PBEsol run on Ta2WGe2 in P4/mbm finished: cell volume V (10 atoms) = 158.5 Å³, volume per atom = 15.85 Å³